DFT results

Within PET-MAD-S 1.6 (machine-learned potential), rhombohedral Ga$_{7}$P$_{4}$As$_{3}$ in R3, no. 146 is found to have a unit cell volume (hexagonal axes) of 894.2 Å³ and a number of atoms in the cell of 42. Within MACE-MPA-0 (machine-learned potential), LiOH in Ama2 is found to have a unit cell volume of 99.99 Å³, a number of atoms in the cell of 12 and a volume per atom of 8.333 Å³. monoclinic CsFe$_{2}$F$_{6}$ in C2/m, no. 12 was studied in r2SCAN+U, where its unit cell volume (Z = 4) equals 578.5 Å³ and its volume per atom equals 16.07 Å³. orthorhombic Rb$_{2}$TlS$_{2}$ in Cmc2$_{1}$, no. 36 was studied in r2SCAN+rVV10, where its unit cell volume (20 atoms) equals 655.2 Å³. Within r2SCAN, RhPd4Pt3 in Pmm2 is found to have a unit cell volume of 119.8 Å³ and a number of formula units Z of 1. Within PBE, hexagonal InH$_{3}$O$_{3}$ in P6$_{3}$/m, no. 176 is found to have a unit cell volume (Z = 2) of 135.3 Å³. Within SevenNet-l3i5 (machine-learned potential), Nb5MoCu4 in P4/mmm is found to have a unit cell volume of 156.5 Å³, a number of atoms in the cell of 10 and a volume per atom of 15.65 Å³. monoclinic Cd$_{3}$Zn$_{3}$S$_{4}$Se$_{2}$ in C2/m, no. 12 was studied in r2SCAN, where its unit cell volume equals 468.9 Å³ and its number of formula units Z equals 2. Within PET-OMat-S (machine-learned potential), alpha-Fe is found to have a unit cell volume (2 atoms) of 22.77 Å³. Within HSE06+D3, downeyite (SeO$_{2}$) is found to have a unit cell volume (24 atoms) of 345.1 Å³. Within LDA, orthorhombic BC$_{2}$N in P222$_{1}$, no. 17 is found to have a unit cell volume (8 atoms) of 45.56 Å³. Within MACE-MPA-0 (machine-learned potential), rhombohedral MnFeTi$_{2}$O$_{6}$ in R3, no. 146 (remark: not the ground state) is found to have a unit cell volume (hexagonal axes, 30 atoms) of 337.0 Å³ and a volume per atom of 11.23 Å³. PdIn5 in Pmma was studied in r2SCAN, where its unit cell volume equals 281.5 Å³ and its number of atoms in the cell equals 12. tetragonal LuOF in P4/nmm, no. 129 was studied in r2SCAN+D4, where its unit cell volume (Z = 2) equals 75.30 Å³. Within LDA, AgCuZnGeS4 in I-4 is found to have a unit cell volume of 302.4 Å³ and a number of formula units Z of 2. rhombohedral Ta$_{2}$GeC in R3m, no. 160 was studied in HSE06, where its unit cell volume (hexagonal axes) equals 168.1 Å³ and its number of formula units Z equals 3. cubic NbCr$_{3}$C$_{4}$ in Pm$\bar{3}$m, no. 221 was studied in r2SCAN, where its unit cell volume (Z = 1) equals 77.93 Å³. rhombohedral ScSb$_{3}$Se$_{6}$ in R$\bar{3}$m, no. 166 was studied in rev-vdW-DF2, where its unit cell volume (hexagonal axes, Z = 6) equals 1591 Å³. trigonal MgZn$_{2}$O$_{3}$ in P$\bar{3}$m1, no. 164 was studied in PBEsol, where its unit cell volume (Z = 1) equals 57.68 Å³. Within HSE06, demicheleite-(Br) (BiSBr) in Pnma, no. 62 is found to have a unit cell volume (12 atoms) of 353.6 Å³. hexagonal SnGe$_{2}$ in P6$_{2}$22, no. 180 was studied in LDA, where its unit cell volume (9 atoms) equals 185.5 Å³. Within PBE+D3(BJ), hexagonal GaS in P6$_{3}$/mmc, no. 194 is found to have a unit cell volume (4 atoms) of 71.38 Å³. tetragonal BaCa$_{3}$Se$_{4}$ in P4/mmm, no. 123 was studied in HSE06, where its unit cell volume equals 233.6 Å³ and its number of formula units Z equals 1. Within r2SCAN, orthorhombic Sc$_{11}$Cu$_{4}$Al$_{9}$ in Cmmm, no. 65 is found to have a unit cell volume of 878.9 Å³, a number of formula units Z of 2 and a volume per atom of 18.31 Å³. tetragonal NaTaO3 in P4/mbm was studied in PBEsol, where its unit cell volume (Z = 2) equals 119.3 Å³. Within r2SCAN+rVV10, monoclinic Hg$_{3}$SeS$_{2}$ in C2, no. 5 is found to have a unit cell volume (Z = 2) of 295.6 Å³. Sc2(CN2)3 in C2/m was studied in r2SCAN, where its unit cell volume equals 297.4 Å³ and its number of formula units Z equals 2. Within PBEsol, rock-salt CsH is found to have a unit cell volume of 245.2 Å³, a number of formula units Z of 4 and a volume per atom of 30.65 Å³. Within SevenNet-0 (machine-learned potential), tetragonal ZrPt$_{8}$ in I4/mmm, no. 139 is found to have a unit cell volume (Z = 2) of 290.8 Å³. Within r2SCAN+D3(BJ)-ATM, V2Ag2C in R-3m is found to have a unit cell volume (hexagonal axes) of 200.6 Å³ and a number of formula units Z of 3. orthorhombic ZnP$_{2}$ in Pna2$_{1}$, no. 33 was studied in SevenNet-0 (machine-learned potential), where its unit cell volume (Z = 4) equals 242.0 Å³. hexagonal Ca$_{3}$RhPt$_{2}$Cd$_{3}$ in P$\bar{6}$2m, no. 189 was studied in r2SCAN, where its unit cell volume equals 195.6 Å³, its number of atoms in the cell equals 9 and its volume per atom equals 21.73 Å³.